When NaRb$_3$Se$_6$U$_2$ (C2/m, monoclinic) is calculated with r²SCAN+rVV10, the band center ε_4p − E$_F$ of occupied Se states is -2.60 eV.
We ran r²SCAN on As$_4$Co$_3$La$_2$Pt (P$\bar{4}$m2, tetragonal) and found that its band center ε_5d − E$_F$ of occupied Pt states is -3.74 eV, its 4s-projected electron count per As site in the occupied bands is 1.5, its band center ε_4s − E$_F$ of occupied As states is -11.73 eV, its 4p-projected electron count per As site in the occupied bands is 3.6 and its band center ε_4p − E$_F$ of occupied As states is -4.11 eV.
We ran r²SCAN+rVV10 on Cu$_2$GeSeTe$_2$ (Imm2, orthorhombic) and found that its band center ε_5s − E$_F$ of occupied Te states is -11.81 eV, its 5p-projected electron count per Te site in the occupied bands is 4.5, its band center ε_5p − E$_F$ of occupied Te states is -3.34 eV, its 4p-projected electron count per Se site in the occupied bands is 4.5 and its band center ε_4p − E$_F$ of occupied Se states is -4.17 eV.
When InPd$_4$Sb$_{12}$ (Im$\bar{3}$, cubic) is calculated with r²SCAN+rVV10, the band center ε_5s − E$_F$ of occupied Sb states is -9.52 eV, the 5p-projected electron count per Sb site in the occupied bands is 3.2 and the band center ε_5p − E$_F$ of occupied Sb states is -3.53 eV.
When AsLa$_7$S$_5$ (Cmcm, orthorhombic) is calculated with r²SCAN+rVV10, the band center ε_4p − E$_F$ of occupied As states is -2.81 eV, the 3p-projected electron count per S site in the occupied bands is 4.4 and the band center ε_3p − E$_F$ of occupied S states is -4.61 eV.
When Cs2CaYbP2 (P-4m2) is calculated with r²SCAN+rVV10, the band center ε_3p − E$_F$ of occupied P states is -2.44 eV.
We ran r²SCAN+rVV10 on LaSnSb2 (P4/mmm) and found that its band center ε_5p − E$_F$ of occupied Sn states is -2.99 eV, its 5s-projected electron count per Sb site in the occupied bands is 1.7, its band center ε_5s − E$_F$ of occupied Sb states is -9.11 eV, its 5p-projected electron count per Sb site in the occupied bands is 3.2 and its band center ε_5p − E$_F$ of occupied Sb states is -2.67 eV.
We ran r²SCAN on As$_7$Gd$_2$Ni$_{12}$ (P$\bar{6}$, hexagonal) and found that its band center ε_4s − E$_F$ of occupied As states is -12.57 eV, its 4p-projected electron count per As site in the occupied bands is 3.8 and its band center ε_4p − E$_F$ of occupied As states is -4.98 eV.
When Ce$_3$K$_3$Se$_8$Sn (R$\bar{3}$m, rhombohedral) is calculated with r²SCAN+rVV10, the band center ε_5s − E$_F$ of occupied Sn states is -7.26 eV, the 5p-projected electron count per Sn site in the occupied bands is 1.9, the 4p-projected electron count per Se site in the occupied bands is 4.7 and the band center ε_4p − E$_F$ of occupied Se states is -2.33 eV.
We ran r²SCAN+rVV10 on CuInTiTe3 (Cmcm) and found that its band center ε_3d − E$_F$ of occupied Ti states is -2.36 eV, its 5s-projected electron count per Te site in the occupied bands is 1.8, its band center ε_5s − E$_F$ of occupied Te states is -11.74 eV, its 5p-projected electron count per Te site in the occupied bands is 4.5 and its band center ε_5p − E$_F$ of occupied Te states is -3.32 eV.
We ran r²SCAN on C$_3$Hf$_2$S$_3$Zr$_4$ (C2/c, monoclinic) and found that its band center ε_3p − E$_F$ of occupied S states is -5.34 eV.
We ran r²SCAN+rVV10 on HfIn$_3$Te$_8$Y$_3$ (R$\bar{3}$m, rhombohedral) and found that its band center ε_5s − E$_F$ of occupied Te states is -11.72 eV, its 5p-projected electron count per Te site in the occupied bands is 4.5 and its band center ε_5p − E$_F$ of occupied Te states is -3.28 eV.
We ran r²SCAN on CHfInV (P6$_3$mc, hexagonal) and found that its band center ε_5p − E$_F$ of occupied In states is -3.10 eV, its 2p-projected electron count per C site in the occupied bands is 3.3 and its band center ε_2p − E$_F$ of occupied C states is -4.08 eV.
When La$_3$S$_3$Se (R$\bar{3}$, rhombohedral) is calculated with r²SCAN+rVV10, the band center ε_3p − E$_F$ of occupied S states is -4.06 eV.
When AgBiSn2S4 (P2/m) is calculated with r²SCAN, the band center ε_5s − E$_F$ of occupied Sn states is -5.97 eV, the 5p-projected electron count per Sn site in the occupied bands is 1.6, the 3p-projected electron count per S site in the occupied bands is 4.7 and the band center ε_3p − E$_F$ of occupied S states is -3.60 eV.
When YbB2C (P42/mbc) is calculated with r²SCAN, the band center ε_2p − E$_F$ of occupied C states is -4.82 eV.
We ran r²SCAN+rVV10 on Se$_2$SiTeY$_4$ (P2/m, monoclinic) and found that its band center ε_5p − E$_F$ of occupied Te states is -4.34 eV, its 4p-projected electron count per Se site in the occupied bands is 4.6 and its band center ε_4p − E$_F$ of occupied Se states is -4.79 eV.
We ran r²SCAN+rVV10 on KCuAm2Se4 (Cmcm) and found that its band center ε_5f − E$_F$ of occupied Am states is -0.63 eV, its 4p-projected electron count per Se site in the occupied bands is 4.6 and its band center ε_4p − E$_F$ of occupied Se states is -2.67 eV.
We ran r²SCAN+rVV10 on Ba$_2$Bi$_4$In$_2$Sn (C2/m, monoclinic) and found that its band center ε_6p − E$_F$ of occupied Bi states is -2.50 eV.
When Y2GeS (I41/amd) is calculated with r²SCAN, the band center ε_3p − E$_F$ of occupied S states is -4.33 eV.
When As$_2$La$_2$Rh (P6$_3$/mmc, hexagonal) is calculated with r²SCAN+rVV10, the band center ε_4s − E$_F$ of occupied As states is -10.26 eV, the 4p-projected electron count per As site in the occupied bands is 3.8 and the band center ε_4p − E$_F$ of occupied As states is -2.33 eV.
When As$_5$CaLa$_4$ (Immm, orthorhombic) is calculated with r²SCAN+rVV10, the band center ε_4p − E$_F$ of occupied As states is -1.11 eV.